{"compound": "rhombohedral Sr2PBr", "space_group": "R-3m", "method": "r2SCAN+rVV10", "LTC in the direction of easiest heat flow at 300 K from the phonon Boltzmann equation at the r2SCAN level [W m⁻¹ K⁻¹]": 2.88}
{"compound": "orthorhombic ordered CdTe0.25Se0.75", "space_group": "Pmm2", "method": "r2SCAN+rVV10", "LTC in the direction of easiest heat flow at 300 K from the phonon Boltzmann equation at the r2SCAN level [W m⁻¹ K⁻¹]": 3.91}
{"compound": "orthorhombic Ag2CdGeS4", "space_group": "Pmn21", "method": "r²SCAN", "LTC in the direction of easiest heat flow at 300 K from the phonon Boltzmann equation at the r2SCAN level [W m⁻¹ K⁻¹]": 0.81}
{"compound": "monoclinic ZrSnO4", "space_group": "P2/c", "system": "temperature: 300", "method": "r²SCAN", "LTC in the direction of easiest heat flow at 300 K from the phonon Boltzmann equation at the r2SCAN level [W m⁻¹ K⁻¹]": 14.40, "κL (avg., isotopically pure, 300 K, r2SCAN-BTE) [W m⁻¹ K⁻¹]": 12.96, "four-phonon (4ph) share of scattering among the phonons responsible for heat transport at 300 K from the Peierls–Boltzmann equation in r2SCAN [%]": 2.8, "phonon mean-free-path at a normalised accumulated thermal conductivity of 0.5 at 300 K (Peierls–Boltzmann equation, r²SCAN) [nm]": 50.1, "κL along a at 300 K (BTE, r2SCAN) [W m⁻¹ K⁻¹]": 14.27, "BTE-calculated b-direction phonon thermal conductivity κph at 300 K in r2SCAN [W m⁻¹ K⁻¹]": 10.25}